Computed values

According to GFN1-xTB (tight binding), diamond-cubic Ge (space group Fd-3m) has a conventional cell volume (8 atoms) of 195.0 Å³.